crystal  symmetry  theory  result
monoclinic Rb2LiNp2S6 (rubidium lithium neptunium sulfide)  C2/m  r²SCAN+rVV10  cell volume 625.9 Å³; number of formula units Z 2
orthorhombic Ce-Ni-Al compound CeNi4Al  Cmmm  r²SCAN  unit cell volume 168.5 Å³; number of formula units Z 2
orthorhombic CuAgAs2S2  Pmc21  PET-OMAD-S (machine-learned potential)  volume of the conventional unit cell 248.9 Å³; number of formula units Z 2
2H delafossite InCuO2  -  PET-OMAD-S (machine-learned potential)  unit-cell volume (8 atoms) 109.2 Å³
cubic Cu  Fm-3m  LDA  unit cell volume (4 atoms) 43.96 Å³; volume per atom 10.99 Å³
hexagonal MoH2 (molybdenum hydride)  P63mc  r²SCAN  cell volume V 41.58 Å³; number of formula units Z 2
orthorhombic Sc-Rh compound Sc3Rh5  Cmmm  r²SCAN  unit cell volume (16 atoms) 250.4 Å³
full-Heusler TiRh2Mn  -  vdW-DF-C09  cell volume (Z = 4) 224.6 Å³
tetragonal NiCoN (nickel cobalt nitride)  P4/mmm  r²SCAN  unit cell volume (3 atoms) 28.05 Å³; volume per atom 9.350 Å³
SrYIn4  I-4m2  SevenNet-0 (machine-learned potential)  volume of the unit cell (Z = 2) 359.1 Å³
orthorhombic HgRbSeBr  C2221  r²SCAN+rVV10  unit cell volume (48 atoms) 1518 Å³
NaLi2As  Pnma  r²SCAN+rVV10  unit-cell volume (16 atoms) 302.1 Å³
monoclinic SrCaZnS3 (strontium calcium zinc sulfide)  C2/c  PBEsol  conventional cell volume 520.2 Å³; number of atoms in the cell 24
orthorhombic SnGe (tin germanide)  Pmna  PET-OMAD-S (machine-learned potential)  unit-cell volume 226.4 Å³; number of formula units Z 4
orthorhombic Ba-Pt-Ga compound Ba3PtGa2  Pnma  r²SCAN  unit cell volume (24 atoms) 832.3 Å³
trigonal Sr-Ca-Bi compound SrCa2Bi2  P-3m1  r²SCAN+rVV10  unit-cell volume (Z = 1) 187.8 Å³